| formula | symmetry | method | result |
|---|---|---|---|
| Pd6NiAg | P4/mmm | MACE-MPA-0 (machine-learned potential) | cell volume 122.1 Å³; number of formula units Z 1 |
| Li2Pd3B | P4332 | GGA-PBEsol | cell volume 304.8 Å³; number of formula units Z 4; volume per atom 12.70 Å³ |
| K2Co3Ga13 | Pmma | r2SCAN+rVV10 | cell volume (36 atoms) 643.7 Å³ |
| K2FeRuS6 | R3m | r2SCAN-L | cell volume (hexagonal axes) 660.6 Å³; number of formula units Z 3 |
| W3MoSe6Te2 | Pm | r2SCAN+D3(BJ) | cell volume 262.5 Å³; number of atoms in the cell 12 |
| K3TlIn2I6 | Cm | HSE | cell volume 1089 Å³; number of formula units Z 2; volume per atom 45.36 Å³ |
| MgPt | P2_13 | r²SCAN | cell volume 128.0 Å³; number of formula units Z 4; volume per atom 16.00 Å³ |
| Nb4Mn4Ni4Al3Ga | P-43m | GGA-PBEsol | cell volume 207.5 Å³; number of atoms in the cell 16; volume per atom 12.97 Å³ |
| SnGe2Se3 | C2/m | PET-OMat-S (machine-learned potential) | cell volume 587.3 Å³; number of formula units Z 4 |
| Pt7Cu | Fm-3m | PET-OMAD-S (machine-learned potential) | cell volume (Z = 4) 466.9 Å³ |
| Ga2STe2 | Imm2 | HSE | cell volume (Z = 2) 293.8 Å³ |
| Mg2AgZn3 | R-3m | HSE | cell volume (hexagonal axes) 309.9 Å³; number of atoms in the cell 18 |
| Cu3Se2 | R32 | r²SCAN | cell volume (hexagonal axes) 252.1 Å³; number of formula units Z 3; volume per atom 16.81 Å³ |
| Ga2NP | P3m1 | GGA-PBE | cell volume (16 atoms) 257.5 Å³ |
| Lu3Pd2Ga9 | Immm | r²SCAN | cell volume 485.8 Å³; number of formula units Z 2 |
| Cs3TaO8 | I-42m | DFT-LDA | cell volume (Z = 2) 416.2 Å³ |
| AgAu4Sn | F-43m | r2SCAN+rVV10 | cell volume (24 atoms) 465.7 Å³ |
| Sc2Zr8O19 | P-4m2 | r²SCAN | cell volume 329.7 Å³; number of atoms in the cell 29 |
| KBaCo2O4 | P2_1 | r2SCAN+U | cell volume (Z = 2) 258.7 Å³ |
| KLiMg2Bi2 | P4mm | AM05 | cell volume 189.1 Å³; number of atoms in the cell 6 |
| TiNbPb2As2 | P4mm | r²SCAN | cell volume (6 atoms) 128.7 Å³ |
| HfPtSi | Pnma | r²SCAN | cell volume 192.0 Å³; number of atoms in the cell 12 |
| CsRbCaClI3 | Imm2 | DFT-LDA | cell volume (Z = 2) 568.8 Å³; volume per atom 40.63 Å³ |
| Ti2GaN | P63/mmc | PET-OMAD-S (machine-learned potential) | cell volume (Z = 2) 101.2 Å³ |